DFT results

formula & symmetry & system & method & remark & result \\
\hline
Ca2Ni3PtSi4 & P-4m2 & - & r2SCAN meta-GGA & - & bulk modulus 125 GPa \\
RbBaZn[B(OH)4]F4 & I-4, #82 & - & r2SCAN meta-GGA & - & volume 13.2 Å³/atom \\
Ti3SnO8 & P2 & N substituting for O (site 2 of 4), 1 in 32 & GGA-PBEsol & - & substitution energy 5.09 eV \\
lanthanum orthoantimonate (LaSbO4) & P2_1/c, #14 & - & r2SCAN meta-GGA & without LO-TO splitting & highest zone-center phonon frequency 708 cm-1 \\
Lu3Tl & P6_3/mmc, #194 & (10-10)-oriented surface & r2SCAN meta-GGA & - & adsorption energy of whole H2 in r2SCAN -0.16 eV \\
WMoPt2 & Pmm2 & - & r2SCAN meta-GGA & - & lattice constant a 2.733 Å; lattice constant b 4.482 Å; lattice constant c 4.960 Å; density 18.31 g/cm³; mean distance to the nearest neighbour 2.733 Å; shortest distance from W to another atom 2.733 Å \\
amorphous germanium-tellurium-selenium (44 at.% Ge, 24 at.% Te and 32 at.% Se) & - & - & r²SCAN with HSE06's shift & a learned potential made the glass & refractive index at 1550 nm 3.707 \\
Ru4Al3B2 & P4/mmm, #123 & Fe at infinite dilution & r2SCAN meta-GGA & it replaces Al & heat of solution at saturation -0.03 eV; change of volume -1.0 Å³ per solute atom; solute moment 2.8 μB \\
LaEuI4 & C2/c, #15 & absolute temperature 600 K & r²SCAN+rVV10 & - & lattice thermal conductivity 0.42 W/(m K); isotopically pure lattice thermal conductivity 0.42 W/(m K); lattice thermal conductivity in 100 nm grains 0.39 W/(m K); lattice thermal diffusivity 0.39 mm²/s; isochoric heat capacity 1.08 MJ/(m³ K); heat capacity weighted anharmonic linewidth percent of frequency 6.7 \\
Fr2Cs3RbH6 & Cm & - & r²SCAN+SOC & - & theoretical band gap 2.56 eV \\
Sc2IrO6 & P4_2/mnm, #136 & - & r2SCAN meta-GGA & - & mean on site force constant (Sc) 201 N/m; mean on site force constant (Ir) 734 N/m; mean on site force constant (O) 210 N/m \\
Li4PuO4 & C2/m, #12 & - & r2SCAN meta-GGA & - & theoretical least direct gap 1.48 eV; theoretical band gap with spin-orbit coupling 1.23 eV \\